Formula  Space group  Method  Remark  Result
Pt<sub>3</sub>Cd<sub>2</sub>Cu  No. 164  GGA-PBEsol  without LO-TO splitting  highest Γ-point phonon frequency 242 cm⁻¹
Y2IrAl3  P63/mmc  r²SCAN  -  on-site magnetic moment m_Y 0.10 Bohr magnetons